Computed values

We ran HSE06 hybrid DFT on a H_i center in CuAu-type In0.5Ga0.5As (ordered alloy) (remark: shallow levels aren't counted) and found that its lowest-energy charge state throughout the bandgap is 1 e.
When the H_i–H_i center in rutile germanium(IV) oxide (space group P4_2/mnm) is calculated with HSE06 hybrid DFT (remark: shallow levels aren't counted), the lowest-energy charge state throughout the bandgap is 2 e.
When a Cl_O center in β-gallium sesquioxide is calculated with HSE06 hybrid DFT (remark: shallow levels aren't counted), the lowest-energy charge state throughout the bandgap is 1 e.
When the Sn_In–Zn_In center in zinc-blende indium monophosphide is calculated with HSE06 hybrid DFT (remark: shallow levels aren't counted), the lowest-energy charge state throughout the bandgap is 0 e.
We ran HSE06 hybrid DFT on Nb on W's site next to interstitial H in 2H-WS2 (space group P63/mmc) (remark: shallow levels aren't counted) and found that its lowest-energy charge state throughout the bandgap is 0 e.